DFT results

compound & space group & method & result \\
\hline
UTcC$_{2}$ & Pnma & r²SCAN & volume of the conventional unit cell 194.2 Å³; number of formula units Z 4 \\
Li$_{4}$Ag$_{2}$ZnSi & R3m & MACE-MPA-0 (machine-learned potential) & volume of the conventional unit cell (hexagonal axes, Z = 3) 363.7 Å³ \\